Calculated properties

Formula & Theory & Remark & Work of separation (WoS) [J m⁻²] \\
\hline
RuO2 (110)/MgPdF6 (21-3-2) interface & r2SCAN+rVV10 & this method failed a lab check: work of separation & 1.11 \\